Computed values

With r²SCAN+rVV10, we obtain for monoclinic C10H10Cd2N4O10 (space group No. 14) an elastic constant (C46) of 1.9 GPa. With DFT (r2SCAN), we obtain for rhombohedral Ti5Ga2C3 (space group No. 166) an elastic constant (C11) of 360 GPa, an elastic constant (C12) of 78.9 GPa, an elastic constant (C13) of 72.5 GPa, an elastic constant (C33) of 305 GPa, an elastic constant (C44) of 120 GPa and an elastic constant (C14) of 1.1 GPa. Calculations on triclinic SnH6C2OSF2 (space group No. 2) with r²SCAN+rVV10 yield an elastic constant (C24) of -2.2 GPa, an elastic constant (C25) of 1.3 GPa, an elastic constant (C26) of -1.4 GPa, an elastic constant (C34) of 0.6 GPa, an elastic constant (C35) of 0.4 GPa and an elastic constant (C36) of 1.4 GPa. Calculations on monoclinic SrAg3In9 (space group No. 12) with DFT (r2SCAN) yield an elastic constant (C11) of 65.3 GPa, an elastic constant (C12) of 42.9 GPa, an elastic constant (C13) of 43.0 GPa, an elastic constant (C22) of 55.0 GPa, an elastic constant (C23) of 47.4 GPa and an elastic constant (C33) of 71.9 GPa. With DFT (r2SCAN), we obtain for tetragonal Hf3Fe2Pd (space group No. 123) an elastic constant (C11) of 252 GPa, an elastic constant (C12) of 98.9 GPa, an elastic constant (C13) of 107 GPa, an elastic constant (C33) of 247 GPa, an elastic constant (C44) of 50.5 GPa and an elastic constant (C66) of 56.2 GPa. Calculations on Ta5W4Mn (space group P4/mmm) with DFT (r2SCAN) yield an elastic constant (C11) of 399 GPa, an elastic constant (C12) of 196 GPa, an elastic constant (C13) of 176 GPa, an elastic constant (C33) of 416 GPa, an elastic constant (C44) of 80.2 GPa and an elastic constant (C66) of 72.6 GPa. With r²SCAN+rVV10, we obtain for monoclinic TaSe3 (space group No. 11) an elastic constant (C44) of 35.6 GPa, an elastic constant (C55) of 35.3 GPa, an elastic constant (C66) of 26.4 GPa, an elastic constant (C15) of 13.2 GPa, an elastic constant (C25) of 10.8 GPa and an elastic constant (C35) of 35.6 GPa. Calculations on V2CoRh3 (space group Cmmm) with DFT (r2SCAN) yield an elastic constant (C11) of 322 GPa, an elastic constant (C12) of 171 GPa, an elastic constant (C13) of 179 GPa, an elastic constant (C22) of 313 GPa, an elastic constant (C23) of 163 GPa and an elastic constant (C33) of 362 GPa. Calculations on triclinic C2H3KN8O2 (space group No. 2) with r²SCAN+rVV10 yield an elastic constant (C45) of -6.1 GPa, an elastic constant (C46) of 1.4 GPa and an elastic constant (C56) of -1.2 GPa. Calculations on rhombohedral LaSc2Zn9 (space group No. 166) with DFT (r2SCAN) yield an elastic constant (C11) of 143 GPa, an elastic constant (C12) of 56.1 GPa, an elastic constant (C13) of 57.5 GPa, an elastic constant (C33) of 148 GPa, an elastic constant (C44) of 55.6 GPa and an elastic constant (C14) of 1.4 GPa. Calculations on triclinic C18H14N4O2 (space group No. 2) with r²SCAN+rVV10 yield an elastic constant (C11) of 26.7 GPa, an elastic constant (C12) of 12.5 GPa, an elastic constant (C13) of 2.8 GPa, an elastic constant (C22) of 20.7 GPa, an elastic constant (C23) of 8.1 GPa and an elastic constant (C33) of 29.5 GPa. With r²SCAN+rVV10, we obtain for monoclinic Th(SO4)(TeO3) (space group No. 14) an elastic constant (C11) of 71.6 GPa, an elastic constant (C12) of 21.3 GPa, an elastic constant (C13) of 44.2 GPa, an elastic constant (C22) of 137 GPa, an elastic constant (C23) of 32.2 GPa and an elastic constant (C33) of 142 GPa. With DFT (r2SCAN), we obtain for Sc4GaSe2S (space group P2/m) an elastic constant (C44) of 67.7 GPa, an elastic constant (C55) of 65.9 GPa, an elastic constant (C66) of 54.7 GPa, an elastic constant (C15) of -15.2 GPa, an elastic constant (C25) of 20.6 GPa and an elastic constant (C35) of 2.1 GPa. Calculations on orthorhombic C5H5Cs (space group No. 62) with r²SCAN+rVV10 yield an elastic constant (C44) of 0.8 GPa, an elastic constant (C55) of 5.6 GPa and an elastic constant (C66) of 4.4 GPa. Calculations on tetragonal Sr6Sb3O2 (space group No. 139) with r²SCAN+rVV10 yield an elastic constant (C11) of 63.3 GPa, an elastic constant (C12) of 43.8 GPa, an elastic constant (C13) of 27.4 GPa, an elastic constant (C33) of 78.9 GPa, an elastic constant (C44) of 20.0 GPa and an elastic constant (C66) of 37.6 GPa. Calculations on ZnFeSn2O6 (space group P1) with r²SCAN+U yield an elastic constant (C11) of 307 GPa, an elastic constant (C12) of 156 GPa, an elastic constant (C13) of 109 GPa, an elastic constant (C22) of 281 GPa, an elastic constant (C23) of 97.9 GPa and an elastic constant (C33) of 211 GPa.